First-principles data

At the GGA-PBEsol level, trigonal Al2 As2 In1 Sb1 (space group P3m1) shows a cell volume (Z = 1) of 158.9 Å³ and a volume per atom of 26.48 Å³. At the GGA-PBE level, TaVN2 (space group P-6m2) shows a cell volume V (Z = 1) of 39.66 Å³.